r²SCAN predicts that RhAc₄LiO₈ in Cmmm, no. 65 has a ΔE_f of -2.97 eV per atom. r²SCAN predicts that τ-boride Co₂₁Nb₂B₆ has a Bader partial charge averaged over Nb sites of 1.32 e, a Bader partial charge averaged over Co sites of 0.01 e and a Bader partial charge averaged over B sites of -0.47 e. r2SCAN+rVV10 predicts that Au5SbS4 in P1 has a calculated smallest direct gap of 0.98 eV. GGA-PBEsol predicts that a neutral vacant sulfur site (Va_S) in Ga₂In₂S₃Se₃ in R3, no. 146 (40-site supercell) has an average displacement of first-nearest-neighbor atoms away from the defect site of 0.373 Å and a displacement d_max of the most displaced host atom of 0.590 Å.